CaAg8Ga4 in No. 139 / r²SCAN / resistivity times mean free path along worst axis: 20.1 ×10⁻¹⁶ Ω m²